{"compound": "YCoC2", "space_group": "Amm2", "method": "OFR2", "conventional cell volume [Å³]": 94.37, "number of formula units Z": 2}
{"compound": "tetragonal Cs1 Fe1 Se4 V1", "space_group": "I-4", "method": "r²SCAN", "conventional cell volume [Å³]": 426.3, "number of formula units Z": 2}